At the PBEsol level, Mo6NiTe8 [R-3] shows a unit cell volume (hexagonal axes) of 1015 Å³ and a number of formula units Z of 3.
At the r2SCAN level, Al3PAs2 [P3m1] shows a unit cell volume of 132.3 Å³ and a number of atoms in the cell of 6.
At the PBEsol level, Sc2PdAuAg2 [Amm2] shows a cell volume V (Z = 2) of 210.3 Å³.
According to r2SCAN+rVV10, RbGeBr₃ (rubidium germanium bromide) [R3c, rhombohedral] has a volume of the conventional unit cell (hexagonal axes) of 1006 Å³, a number of atoms in the cell of 30 and a volume per atom of 33.52 Å³.